Formula; Space group; Method; Result
ammonia gallane; R3m; HSE06+D3; calculated E_gap 5.46 eV
AgI2Na; I4_1/amd; DFT-r2SCAN; calculated smallest direct gap 3.34 eV